crystal; symmetry; theory; result
orthorhombic Ni6SiAs; Cmcm, no. 63; r2SCAN meta-GGA; unit-cell volume (32 atoms) 345.3 Å³
Ta2WMo; F-43m; DFT (PBEsol); "volume of the unit cell 262.8 Å³; number of formula units Z 4"
tetragonal LaTe (lanthanum monotelluride); I4/mmm, no. 139; PET-OMAD-S (machine-learned potential); "volume of the conventional unit cell 130.4 Å³; number of atoms in the cell 4"
Co2Ag2Si3Ge; Pm; DFT (PBE); "unit-cell volume 118.9 Å³; number of formula units Z 1"
hexagonal MnMoP2 (manganese molybdenum phosphide); P63/mmc, no. 194; AM05; unit-cell volume (Z = 2) 103.8 Å³
tetragonal NbVF6 (niobium vanadium fluoride); I4/mmm, no. 139; HISS; "cell volume 264.9 Å³; number of formula units Z 2"
monoclinic SnCu2ZnTe3Se; Cm, no. 8; HSE06 hybrid DFT; "conventional cell volume 440.5 Å³; number of atoms in the cell 16"
MgZn4Se5; R3m; PBE+D3; "conventional cell volume (hexagonal axes) 716.9 Å³; number of formula units Z 3"
tetragonal bismuth oxyiodide; -; PBEsol+D3; "conventional cell volume 139.4 Å³; number of atoms in the cell 6"
ZrGeO4; Pmn21; r2SCAN meta-GGA; "unit cell volume (Z = 2) 133.3 Å³; volume per atom 11.11 Å³"
tetragonal Ga2NP; P-4m2, no. 115; PBEsol+D3; "unit cell volume 62.47 Å³; number of atoms in the cell 4"
monoclinic Zr3Si3N8; Pm, no. 6; MACE-MPA-0 (machine-learned potential); "unit cell volume 194.2 Å³; number of formula units Z 1"
MgGa2GeO6; R-3; HSE06 hybrid DFT; "volume of the unit cell (hexagonal axes) 311.2 Å³; number of formula units Z 3"
monoclinic Tc2Ti3ZrSr6O18; C2/m, no. 12; r2SCAN+U; "volume of the conventional unit cell 746.4 Å³; number of atoms in the cell 60; volume per atom 12.44 Å³"
rhombohedral ZnMg6S2Se5; R3m, no. 160; r2SCAN meta-GGA; "volume of the unit cell (hexagonal axes) 1038 Å³; number of formula units Z 3; volume per atom 24.71 Å³"
trigonal MgZn2F6 (magnesium zinc fluoride); P-31m, no. 162; r2SCAN+rVV10; "volume of the conventional unit cell 98.58 Å³; number of formula units Z 1"
cubic cesium germanium iodide; Pm-3m, no. 221; PBE+D3; "conventional cell volume 217.7 Å³; number of formula units Z 1"
monoclinic AgSb4 (silver antimonide); P21/c, no. 14; r2SCAN+rVV10; "conventional cell volume 293.8 Å³; number of atoms in the cell 10; volume per atom 29.38 Å³"
Zr6Al2GaC3; C2/m; DFT (PBEsol); "unit-cell volume 402.4 Å³; number of atoms in the cell 24"
rhombohedral LiTaF6 (lithium hexafluorotantalate); R-3, no. 148; r2SCAN meta-GGA; cell volume (hexagonal axes, 24 atoms) 319.7 Å³
monoclinic CsK2As7 (cesium potassium arsenide); P21, no. 4; r2SCAN meta-GGA; "cell volume V 708.6 Å³; number of atoms in the cell 20"
rhombohedral Mn-Co-Ni compound Mn5CoNi; R3m, no. 160; PET-OMat-S (machine-learned potential); "unit-cell volume (hexagonal axes, Z = 3) 228.3 Å³; volume per atom 10.87 Å³"
ZrSe2; Fm-3m; WC; "volume of the unit cell 276.0 Å³; number of formula units Z 4; volume per atom 23.00 Å³"
orthorhombic YScB4 (yttrium scandium boride); Pmmm, no. 47; r2SCAN meta-GGA; "unit-cell volume 66.84 Å³; number of formula units Z 1"
Ga3PBi2; P3m1; DFT (PBEsol); cell volume V (6 atoms) 165.7 Å³
hexagonal NbNi3P3 (niobium nickel phosphide); P63/mmc, no. 194; r2SCAN+rVV10; "cell volume V 182.1 Å³; number of atoms in the cell 14"
tetragonal LiCuGa2S4 (lithium copper gallium sulfide); I-4, no. 82; r2SCAN meta-GGA; "unit cell volume 306.4 Å³; number of atoms in the cell 16"
hexagonal NbYN2S; P-6m2, no. 187; DFT (PBEsol); "unit cell volume 145.3 Å³; number of atoms in the cell 10"
triclinic W-Ta-Mo compound W12TaMo; P-1, no. 2; EAM (force field); "unit cell volume 223.7 Å³; number of formula units Z 1; volume per atom 15.98 Å³"
trigonal MgTa2O6 (magnesium tantalate); P321, no. 150; r2SCAN meta-GGA; "unit cell volume 297.0 Å³; number of formula units Z 3; volume per atom 11.00 Å³"
rhombohedral RbBiSe2 (rubidium bismuth selenide); R-3m, no. 166; DFT (PBE); "volume of the unit cell (hexagonal axes) 396.7 Å³; number of atoms in the cell 12"
ThCu2As2; P-3m1; r2SCAN meta-GGA; unit cell volume (5 atoms) 99.00 Å³